Computed values

[optB86b-vdW] LaZnGa2Al4 (P4/mmm): unit cell volume (Z = 1) = 154.7 Å³
[DFT-r2SCAN] RuHfTa6 (Fmmm): unit cell volume (32 atoms) = 565.7 Å³
[GAM] WHgN2 (P6_3/mmc): unit cell volume (Z = 2) = 112.4 Å³, volume per atom = 14.05 Å³
[r²SCAN+rVV10] HgYKCl6 (P-31c): cell volume = 539.6 Å³, number of atoms in the cell = 18